compound	space group	functional	mean G₀W₀ electron effective mass [m₀]
Ag<sub>4</sub>SiO<sub>4</sub>	P4<sub>2</sub>/n, No. 86	G₀W₀@r2SCAN, with spin-orbit coupling where it matters, averaged at 300 K, over all directions	0.802